DFT results

formula; space group; case; functional; remark; result; experiment
Na2CrVSe4; P2/m; -; r2SCAN with spin–orbit coupling; -; orbital magnetic moment of vanadium with spins along the b axis -0.035 μB; -
LiDyTe2; P-3m1; -; DFT-HSE06; 4f levels left out; calculated electronic band gap 1.48 eV; -
CuP2MoSe6; C2; -; B3PW91; -; net magnetic moment μ 0.30 Bohr magnetons per atom; -
K3NaTh2Te6; C2/m; -; r2SCAN+rVV10; -; calculated electronic band gap 1.46 eV; -
CuGaGeTe4; I-4; 600 K; r2SCAN+rVV10; -; "lattice thermal conductivity κL of an individual 100 nm crystallite along the a axis 1.7 W m⁻¹ K⁻¹; intragranular κ_lat along the b axis (grain size 100 nm) 1.7 W m⁻¹ K⁻¹; intragrain lattice thermal conductivity along c for a grain size of 100 nm 1.5 W m⁻¹ K⁻¹"; -
LaScAl2; Fm-3m; neutral La antisite on the Al site (La_Al), relative to the pure elements, supercell of 64 atoms; DFT-PBEsol; -; formation energy E_f 1.27 eV; -
Ba2NdMoO6; P-1; (010) surface, ending in half a plane of Nd over BaO2, from the bulk band edges; r2SCAN+U; "The ionisation energy lies outside the usual range, so it may be wrong; 4f levels left out"; conduction band minimum below the vacuum level 0.77 eV; -
FeNi6B3; P63mc; (10-10) surface plane; DFT-PBEsol; -; E_vac − EF 5.03 eV; -
Cs2Ba3Cu2Sb2S10; C2/m; -; r2SCAN+rVV10; -; "square root of the a-axis mean-square displacement of Cs at 298 K 0.130 Å; b-axis RMS displacement of Cs at 298 K 0.123 Å; √⟨u_c²⟩ of Cs at 298 K 0.131 Å; square root of the a-axis mean-square displacement of Ba at 298 K 0.118 Å; b-axis RMS displacement of Ba at 298 K 0.148 Å; √⟨u_c²⟩ of Ba at 298 K 0.110 Å"; -
cubic LiCl(100)/hexagonal ZnO(10-10) interface; -; -; r2SCAN+rVV10 with HSE06 band edges; -; "VBM of LiCl relative to ZnO -1.09 eV; CBM of LiCl relative to ZnO 4.29 eV"; -
Sr9Cu2Zn4O14; C2/m; Cu antisite on the Zn site (Cu_Zn), crystallographic site 4i, (x, y, z) = (0.4, 0, 0.46); r2SCAN with HSE06 band edges; further charges may be stable; "unpaired electron count at charge 0 1; unpaired electron count at charge -1 0.00"; -
ZnSe; P42/mnm; -; DFT-PBEsol; -; calculated electronic band gap 1.39 eV; ZnSe (F-43m): band gap = 2.6 eV (0 K)